Calculations on orthorhombic Sr2Sn3Ge (space group Pmm2, No. 25) with r²SCAN yield a convex hull distance ΔE_hull of 113 meV/atom, an energy of cohesion of 3.36 eV/atom, an electronic density of states at the Fermi level N(EF) of 0.33 per eV per atom, an unrenormalised electronic heat capacity coefficient of 4.68 mJ/(mol K²), a theoretical density of 5.30 g/cc and a heat of formation with spin-orbit effects included of -0.484 eV/atom. Calculations on orthorhombic Ba2Sr5Zn (space group Pbam, No. 55) with r²SCAN yield a convex hull distance ΔE_hull of 25 meV/atom, an energy of cohesion of 1.85 eV/atom, an electronic density of states at the Fermi level N(EF) of 0.73 per eV per atom, an unrenormalised electronic heat capacity coefficient of 13.68 mJ/(mol K²) and a theoretical density of 3.13 g/cc. Calculations on cubic Ru2FeAl (space group Fm-3m, No. 225) with r²SCAN yield a convex hull distance ΔE_hull of 0.0 meV/atom, an energy of cohesion of 5.60 eV/atom, an electronic density of states at the Fermi level N(EF) of 0.56 per eV per atom, an unrenormalised electronic heat capacity coefficient of 5.28 mJ/(mol K²) and a theoretical density of 9.03 g/cc. Calculations on orthorhombic La3Mg2In3 (space group Immm, No. 71) with r²SCAN yield a convex hull distance ΔE_hull of 116 meV/atom, an energy of cohesion of 3.26 eV/atom, an electronic density of states at the Fermi level N(EF) of 0.52 per eV per atom, an unrenormalised electronic heat capacity coefficient of 9.76 mJ/(mol K²) and a theoretical density of 5.98 g/cc.